{"formula": "VGa", "sg": "P21/m", "xc": "r2SCAN", "remark": "The state that began with all its spins parallel has lost its moments, and lies 120 meV per spin above this order in r2SCAN, which is far less than parallel spins do in the model. So its spins don't follow the model, and none of these values can be relied on", "Néel temperature [K]": 1950, "mean-field ordering temperature [K]": 2600, "Weiss constant θ [K]": -1880, "bandwidth of the spin-wave dispersion [meV]": 781, "max. magnon speed [km/s]": 230, "lowest magnon velocity [km/s]": 170}